Task: estimate the r2SCAN+rVV10 result for BiCdSb in P1.
Answer: elastic constant (C44) 10.9 GPa, elastic constant (C66) 2.0 GPa, elastic constant (C16) -0.2 GPa and elastic constant (C24) -1.3 GPa